Computed values

We ran RPA@PBEsol on Ti3Ru in Fm-3m (remark: doubtful: it includes the strain energy of another functional's geometry) and found that its heat of formation is -0.25 eV per atom. We ran r2SCAN+U on tetragonal molybdenum(IV) oxide and found that its heat of formation is -2.05 eV per atom. Experimentally, it has a formation enthalpy of -130 kcal/mol (tetragonal, TiO2 type, 298 K).